Simulation summary

r²SCAN predicts that SrZn2N2 (P-3m1) (at 600 K) has a phonon thermal conductivity (κph) of 4.0 W m-1 K-1, an isotope-pure lattice thermal conductivity (LTC) of 4.1 W m-1 K-1, a lattice thermal conductivity including grain-boundary scattering (100 nm grains) of 3.3 W m-1 K-1, a thermal diffusivity of the lattice of 1.4 mm²/s, an isochoric heat capacity Cv of 2.96 MJ/(m³ K) and an anharmonic linewidth/frequency (heat-capacity-weighted, %) of 7.6.

r²SCAN gives Ho(TeO3)Cl (Pnma) (at 600 K) a phonon thermal conductivity along the a axis of 0.52 W m-1 K-1, a κL,b of 1.5 W m-1 K-1 and a phonon thermal conductivity parallel to c of 0.95 W m-1 K-1.

r²SCAN gives Li2CuO2 (Immm) (at 300 K) a phonon thermal conductivity along the a axis of 41 W m-1 K-1, a κL,b of 16 W m-1 K-1 and a phonon thermal conductivity parallel to c of 21 W m-1 K-1.

r2SCAN+U gives FeBO3 (Pnma) (at 300 K) a phonon thermal conductivity (κph) of 11 W m-1 K-1, an isotope-pure lattice thermal conductivity (LTC) of 11 W m-1 K-1, a lattice thermal conductivity including grain-boundary scattering (100 nm grains) of 7.5 W m-1 K-1, a thermal diffusivity of the lattice of 4.0 mm²/s, an isochoric heat capacity Cv of 2.80 MJ/(m³ K) and an anharmonic linewidth/frequency (heat-capacity-weighted, %) of 1.4.

r²SCAN predicts that YS2 (C2/m) (at 300 K) has a phonon thermal conductivity (κph) of 8.2 W m-1 K-1, an isotope-pure lattice thermal conductivity (LTC) of 8.2 W m-1 K-1, a lattice thermal conductivity including grain-boundary scattering (100 nm grains) of 5.3 W m-1 K-1, a thermal diffusivity of the lattice of 5.0 mm²/s, an isochoric heat capacity Cv of 1.63 MJ/(m³ K) and an anharmonic linewidth/frequency (heat-capacity-weighted, %) of 1.3.

r2SCAN+U gives tapiolite-(Mn) (manganese(II) tantalate) (600 K) a phonon thermal conductivity along the a axis of 3.4 W m-1 K-1, a κL,b of 3.4 W m-1 K-1 and a phonon thermal conductivity parallel to c of 3.1 W m-1 K-1.

r²SCAN predicts that monoclinic CaAl4O7 (monocalcium dialuminate) (No. 15) (600 K) has a phonon thermal conductivity (κph) of 3.8 W m-1 K-1, an isotope-pure lattice thermal conductivity (LTC) of 3.8 W m-1 K-1, a lattice thermal conductivity including grain-boundary scattering (100 nm grains) of 3.2 W m-1 K-1, a thermal diffusivity of the lattice of 1.3 mm²/s, an isochoric heat capacity Cv of 2.97 MJ/(m³ K) and an anharmonic linewidth/frequency (heat-capacity-weighted, %) of 4.3.

r2SCAN+rVV10 gives Tl2CaO2 (R-3m) (at 300 K) a phonon thermal conductivity along the a axis of 5.5 W m-1 K-1, a κL,b of 5.5 W m-1 K-1 and a phonon thermal conductivity parallel to c of 0.98 W m-1 K-1.

r²SCAN gives orthorhombic ZnSeO4 (zinc selenate) (No. 63) (300 K) a phonon thermal conductivity (κph) of 3.3 W m-1 K-1, an isotope-pure lattice thermal conductivity (LTC) of 3.3 W m-1 K-1, a lattice thermal conductivity including grain-boundary scattering (100 nm grains) of 2.7 W m-1 K-1, a thermal diffusivity of the lattice of 1.3 mm²/s, an isochoric heat capacity Cv of 2.52 MJ/(m³ K) and an anharmonic linewidth/frequency (heat-capacity-weighted, %) of 3.5.

r²SCAN gives Ag2CdO4 (I41/a) (at 600 K) a phonon thermal conductivity along the a axis of 3.2 W m-1 K-1, a κL,b of 3.2 W m-1 K-1 and a phonon thermal conductivity parallel to c of 3.3 W m-1 K-1.

r2SCAN+U predicts that monoclinic TaMnO4 (No. 12) (600 K) has a phonon thermal conductivity along the a axis of 2.5 W m-1 K-1, a κL,b of 5.0 W m-1 K-1 and a phonon thermal conductivity parallel to c of 3.8 W m-1 K-1.

r2SCAN+rVV10 predicts that Ba6ZrS8 (Fm-3m) (at 300 K) has a phonon thermal conductivity (κph) of 2.7 W m-1 K-1, an isotope-pure lattice thermal conductivity (LTC) of 2.7 W m-1 K-1, a lattice thermal conductivity including grain-boundary scattering (100 nm grains) of 1.5 W m-1 K-1, a thermal diffusivity of the lattice of 2.2 mm²/s, an isochoric heat capacity Cv of 1.20 MJ/(m³ K) and an anharmonic linewidth/frequency (heat-capacity-weighted, %) of 2.6.

r²SCAN gives Co3NiSi8 (Pm-3m) (at 600 K) (remark: metallic, and in good metals electrons carry most of the heat; by r2SCAN, their part is 86 W/(m K) at 300 K; the lattice part leaves out scattering by electrons, so may be too high) a phonon thermal conductivity (κph) of 14 W m-1 K-1, an isotope-pure lattice thermal conductivity (LTC) of 14 W m-1 K-1, a lattice thermal conductivity including grain-boundary scattering (100 nm grains) of 11 W m-1 K-1, a thermal diffusivity of the lattice of 4.5 mm²/s, an isochoric heat capacity Cv of 3.15 MJ/(m³ K) and an anharmonic linewidth/frequency (heat-capacity-weighted, %) of 1.2.

r2SCAN+U gives CoPdF6 (R-3) (at 600 K) a phonon thermal conductivity along the a axis of 4.4 W m-1 K-1, a κL,b of 4.4 W m-1 K-1 and a phonon thermal conductivity parallel to c of 6.3 W m-1 K-1.

r²SCAN predicts that monoclinic MoGd2O6 (600 K) has a phonon thermal conductivity (κph) of 1.7 W m-1 K-1, an isotope-pure lattice thermal conductivity (LTC) of 1.7 W m-1 K-1, a lattice thermal conductivity including grain-boundary scattering (100 nm grains) of 1.5 W m-1 K-1, a thermal diffusivity of the lattice of 0.58 mm²/s, an isochoric heat capacity Cv of 2.90 MJ/(m³ K) and an anharmonic linewidth/frequency (heat-capacity-weighted, %) of 5.3.

r²SCAN gives orthorhombic AlYGeO5 (No. 55) (600 K) a phonon thermal conductivity (κph) of 5.5 W m-1 K-1, an isotope-pure lattice thermal conductivity (LTC) of 5.5 W m-1 K-1, a lattice thermal conductivity including grain-boundary scattering (100 nm grains) of 4.3 W m-1 K-1, a thermal diffusivity of the lattice of 1.6 mm²/s, an isochoric heat capacity Cv of 3.54 MJ/(m³ K) and an anharmonic linewidth/frequency (heat-capacity-weighted, %) of 2.8.

r²SCAN gives hexagonal InTi2N (No. 194) (600 K) (remark: metallic, and in good metals electrons carry most of the heat; by r2SCAN, their part is 22 W/(m K) at 300 K; the lattice part leaves out scattering by electrons, so may be too high) a phonon thermal conductivity along the a axis of 11 W m-1 K-1, a κL,b of 11 W m-1 K-1 and a phonon thermal conductivity parallel to c of 4.1 W m-1 K-1.

r²SCAN gives monoclinic AgYSeS (No. 4) (300 K) a phonon thermal conductivity (κph) of 1.4 W m-1 K-1, an isotope-pure lattice thermal conductivity (LTC) of 1.5 W m-1 K-1, a lattice thermal conductivity including grain-boundary scattering (100 nm grains) of 1.1 W m-1 K-1, a thermal diffusivity of the lattice of 0.85 mm²/s, an isochoric heat capacity Cv of 1.70 MJ/(m³ K) and an anharmonic linewidth/frequency (heat-capacity-weighted, %) of 4.0.

r²SCAN gives tetragonal AuKO (No. 139) (300 K) a phonon thermal conductivity along the a axis of 2.2 W m-1 K-1, a κL,b of 2.2 W m-1 K-1 and a phonon thermal conductivity parallel to c of 2.3 W m-1 K-1.

r²SCAN predicts that monoclinic Mn3K2S4 (No. 13) (300 K) has a phonon thermal conductivity along the a axis of 0.94 W m-1 K-1, a κL,b of 1.5 W m-1 K-1 and a phonon thermal conductivity parallel to c of 1.4 W m-1 K-1.

r2SCAN+U+rVV10 gives hexagonal MoBr3 (molybdenum(III) bromide) (No. 193) (600 K) a phonon thermal conductivity along the a axis of 0.33 W m-1 K-1, a κL,b of 0.33 W m-1 K-1 and a phonon thermal conductivity parallel to c of 5.0 W m-1 K-1.

r²SCAN gives phenakite-type dilithium tetrafluoroberyllate (600 K) a phonon thermal conductivity (κph) of 2.1 W m-1 K-1, an isotope-pure lattice thermal conductivity (LTC) of 2.1 W m-1 K-1, a lattice thermal conductivity including grain-boundary scattering (100 nm grains) of 1.9 W m-1 K-1, a thermal diffusivity of the lattice of 0.58 mm²/s, an isochoric heat capacity Cv of 3.52 MJ/(m³ K) and an anharmonic linewidth/frequency (heat-capacity-weighted, %) of 6.1.

r²SCAN gives Ba2InGaO5 (Imma) (at 300 K) a phonon thermal conductivity along the a axis of 2.5 W m-1 K-1, a κL,b of 1.4 W m-1 K-1 and a phonon thermal conductivity parallel to c of 1.6 W m-1 K-1.

r²SCAN gives orthorhombic IrIn2O6 (No. 58) (300 K) a phonon thermal conductivity along the a axis of 4.3 W m-1 K-1, a κL,b of 7.5 W m-1 K-1 and a phonon thermal conductivity parallel to c of 6.2 W m-1 K-1.